r2SCAN+rVV10 gives 1T-Ta2CS2 [P-3m1] a number of electrons in occupied 5d states per Ta atom of 3.8, a number of electrons in occupied 2p states per C atom of 3.4, a normalized first moment of the occupied C 2p projected density of states about EF of -5.10 eV, a number of electrons in occupied 3p states per S atom of 4.4 and a normalized first moment of the occupied S 3p projected density of states about EF of -3.68 eV.

r²SCAN predicts that YSc5Rh4 [P4/mmm] has a number of electrons in occupied 4d states per Y atom of 2.3, a normalized first moment of the occupied Y 4d projected density of states about EF of -0.96 eV, a number of electrons in occupied 3d states per Sc atom of 1.7, a normalized first moment of the occupied Sc 3d projected density of states about EF of -2.41 eV, a number of electrons in occupied 4d states per Rh atom of 8.4 and a normalized first moment of the occupied Rh 4d projected density of states about EF of -2.95 eV.

r²SCAN predicts that ScZrPd2Sn2 [R3m] has a number of electrons in occupied 3d states per Sc atom of 1.7, a normalized first moment of the occupied Sc 3d projected density of states about EF of -1.65 eV, a number of electrons in occupied 4d states per Zr atom of 2.9, a normalized first moment of the occupied Zr 4d projected density of states about EF of -1.87 eV, a number of electrons in occupied 4d states per Pd atom of 9.2 and a normalized first moment of the occupied Pd 4d projected density of states about EF of -3.49 eV.

r2SCAN+U predicts that BaFe2AmO5 [P4/mmm] has a number of electrons in occupied 5f states per Am atom of 6.3, a normalized first moment of the occupied Am 5f projected density of states about EF of -1.27 eV, a number of electrons in occupied 2p states per O atom of 5.1 and a normalized first moment of the occupied O 2p projected density of states about EF of -4.46 eV.

r²SCAN gives Ba3Pb5 [Cmcm] a number of electrons in occupied 5p states per Ba atom of 5.9, a normalized first moment of the occupied Ba 5p projected density of states about EF of -14.24 eV, a number of electrons in occupied 6s states per Pb atom of 1.7, a normalized first moment of the occupied Pb 6s projected density of states about EF of -8.42 eV, a number of electrons in occupied 6p states per Pb atom of 3.0 and a normalized first moment of the occupied Pb 6p projected density of states about EF of -1.90 eV.

r2SCAN+rVV10 gives C5H5BO4 [P21/c] a number of electrons in occupied 2p states per C atom of 2.7, a band center ε_2p − E_VBM of occupied C states of -5.20 eV, a number of electrons in occupied 1s states per H atom of 0.6, a band center ε_1s − E_VBM of occupied H states of -7.02 eV, a number of electrons in occupied 2p states per B atom of 1.3 and a band center ε_2p − E_VBM of occupied B states of -5.66 eV.

r2SCAN+rVV10 gives Ag2CuTeSe4 [I-4] a number of electrons in occupied 4d states per Ag atom of 9.8, a normalized first moment of the occupied Ag 4d projected density of states about EF of -3.90 eV, a number of electrons in occupied 3d states per Cu atom of 9.7, a normalized first moment of the occupied Cu 3d projected density of states about EF of -2.47 eV, a number of electrons in occupied 5s states per Te atom of 1.9 and a normalized first moment of the occupied Te 5s projected density of states about EF of -12.37 eV.

r²SCAN gives La2Mg3Zn2 [C2/m] a number of electrons in occupied 5d states per La atom of 2.9, a normalized first moment of the occupied La 5d projected density of states about EF of -1.44 eV, a number of electrons in occupied 4f states per La atom of 0.1, a normalized first moment of the occupied La 4f projected density of states about EF of -0.90 eV, a number of electrons in occupied 3d states per Zn atom of 9.9 and a normalized first moment of the occupied Zn 3d projected density of states about EF of -7.35 eV.